DFT results

## Mg₂P₂O₆·10H₂O (space group Cm, no. 8)
r2SCAN+rVV10, harmonic results
upper-to-lower edge frequency ratio of the lowest phonon band gap (r2SCAN, 1 if no gap): 1.03
zero-point energy EZP from r2SCAN phonons: 196.3 meV/atom
vibrational entropy S_vib at 298 K (r2SCAN): 484 J/(mol K)

## C40 TaSi₂
r2SCAN, harmonic results
upper-to-lower edge frequency ratio of the lowest phonon band gap (r2SCAN, 1 if no gap): 1.08
zero-point energy EZP from r2SCAN phonons: 48.5 meV/atom
vibrational entropy S_vib at 298 K (r2SCAN): 69.3 J/(mol K)
lab value: standard entropy 75.27 J/(mol K) (298 K)

## Li₂BeCl₄ (space group Pnma, no. 62)
r2SCAN, harmonic results
upper-to-lower edge frequency ratio of the lowest phonon band gap (r2SCAN, 1 if no gap): 1.34
zero-point energy EZP from r2SCAN phonons: 43.6 meV/atom
vibrational entropy S_vib at 298 K (r2SCAN): 196.7 J/(mol K)

## Ti₂NbB₆ (space group P6/mmm, no. 191)
r2SCAN, harmonic results
upper-to-lower edge frequency ratio of the lowest phonon band gap (r2SCAN, 1 if no gap): 1.31
zero-point energy EZP from r2SCAN phonons: 98.8 meV/atom
vibrational entropy S_vib at 298 K (r2SCAN): 92.7 J/(mol K)

## SrCaN2 (space group C2/m)
r2SCAN, harmonic results
upper-to-lower edge frequency ratio of the lowest phonon band gap (r2SCAN, 1 if no gap): 3.09
zero-point energy EZP from r2SCAN phonons: 53.8 meV/atom
vibrational entropy S_vib at 298 K (r2SCAN): 100.0 J/(mol K)

## GaSnO(BO₃) (space group Pnma, no. 62)
r2SCAN, harmonic results
upper-to-lower edge frequency ratio of the lowest phonon band gap (r2SCAN, 1 if no gap): 1.05
zero-point energy EZP from r2SCAN phonons: 86.9 meV/atom
vibrational entropy S_vib at 298 K (r2SCAN): 121.8 J/(mol K)

## CsCuHfS₃ (space group Cmcm, no. 63)
r2SCAN, harmonic results
upper-to-lower edge frequency ratio of the lowest phonon band gap (r2SCAN, 1 if no gap): 1
zero-point energy EZP from r2SCAN phonons: 32.5 meV/atom
vibrational entropy S_vib at 298 K (r2SCAN): 211.2 J/(mol K)

## LiMnHfSe₄ (space group Imma, no. 74)
r2SCAN, harmonic results
upper-to-lower edge frequency ratio of the lowest phonon band gap (r2SCAN, 1 if no gap): 1.22
zero-point energy EZP from r2SCAN phonons: 30.1 meV/atom
vibrational entropy S_vib at 298 K (r2SCAN): 254.8 J/(mol K)

## MgCdTeS (space group P3m1, no. 156)
r2SCAN+rVV10, harmonic results
upper-to-lower edge frequency ratio of the lowest phonon band gap (r2SCAN, 1 if no gap): 1
zero-point energy EZP from r2SCAN phonons: 30.1 meV/atom
vibrational entropy S_vib at 298 K (r2SCAN): 148.8 J/(mol K)

## Li₂MgHf₂N₄ (space group R3̄m, no. 166)
r2SCAN, harmonic results
upper-to-lower edge frequency ratio of the lowest phonon band gap (r2SCAN, 1 if no gap): 1
zero-point energy EZP from r2SCAN phonons: 73.4 meV/atom
vibrational entropy S_vib at 298 K (r2SCAN): 148.5 J/(mol K)

## Sr₄As₂O (space group I4/mmm, no. 139), element: O
r2SCAN, harmonic results
upper-to-lower edge frequency ratio of the lowest phonon band gap (r2SCAN, 1 if no gap): 1.44
zero-point energy EZP from r2SCAN phonons: 25.9 meV/atom
vibrational entropy S_vib at 298 K (r2SCAN): 283.5 J/(mol K)
O phonon band center from r2SCAN: 306 cm^-1
⟨F⟩_O (r²SCAN): 108 N/m

## SrMo₂O₄(PO₄)₂ (space group P2₁/c, no. 14), element: Sr
r2SCAN, harmonic results
upper-to-lower edge frequency ratio of the lowest phonon band gap (r2SCAN, 1 if no gap): 1.09
zero-point energy EZP from r2SCAN phonons: 86.7 meV/atom
vibrational entropy S_vib at 298 K (r2SCAN): 301 J/(mol K)
Sr phonon band center from r2SCAN: 99 cm^-1
⟨F⟩_Sr (r²SCAN): 67 N/m
single-axis r.m.s. atomic displacement √⟨u²⟩ of Sr at T = 0 K (r2SCAN meta-GGA): 0.0489 Å

## Nd₂S₃ (space group Pnma, no. 62)
r2SCAN, harmonic results
upper-to-lower edge frequency ratio of the lowest phonon band gap (r2SCAN, 1 if no gap): 1
zero-point energy EZP from r2SCAN phonons: 33.4 meV/atom
vibrational entropy S_vib at 298 K (r2SCAN): 160.5 J/(mol K)
lab value: standard entropy 185.4 J/(mol K) (orthorhombic, 298 K)

## Sc₂ZnN (space group Cmcm, no. 63), element: Zn
r2SCAN, harmonic results
upper-to-lower edge frequency ratio of the lowest phonon band gap (r2SCAN, 1 if no gap): 1.16
zero-point energy EZP from r2SCAN phonons: 49.7 meV/atom
vibrational entropy S_vib at 298 K (r2SCAN): 96.4 J/(mol K)
Zn phonon band center from r2SCAN: 134 cm^-1
⟨F⟩_Zn (r²SCAN): 78 N/m
single-axis r.m.s. atomic displacement √⟨u²⟩ of Zn at T = 0 K (r2SCAN meta-GGA): 0.0473 Å

## Ni₃PdGe₄ (space group P2₁/m, no. 11)
r2SCAN, harmonic results
upper-to-lower edge frequency ratio of the lowest phonon band gap (r2SCAN, 1 if no gap): 1
zero-point energy EZP from r2SCAN phonons: 32.2 meV/atom
vibrational entropy S_vib at 298 K (r2SCAN): 255.2 J/(mol K)

## NaIn₇Sb₇ (space group P3̄m1, no. 164)
r2SCAN+rVV10, harmonic results
upper-to-lower edge frequency ratio of the lowest phonon band gap (r2SCAN, 1 if no gap): 1
zero-point energy EZP from r2SCAN phonons: 21.6 meV/atom
vibrational entropy S_vib at 298 K (r2SCAN): 664 J/(mol K)